DFT results

Crystal  Space group  Method  Remark  Result
cubic LiMn₇Se₈  No. 225  DFT-r2SCAN  the magnetic order is undecided  net moment 0.00 μB per formula unit
monoclinic RbCaVO₄  No. 11  DFT-r2SCAN  -  net magnetic moment 0.00 μB per formula unit